Formula	Symmetry	Theory	Mean linear thermal expansivity at 300 K calculated with the PBEsol functional [ppm/°C]	Mean linear CTE (300–1000 K, PBEsol) [ppm/°C]	GGA-PBEsol mean Grüneisen coefficient at 300 K	Thermal pressure coefficient αK_T at 300 K (PBEsol) [MPa/K]
Cu3Si5P8	C2, no. 5	PBEsol, quasi-harmonic to first order	4.5	5.7	0.70	1.37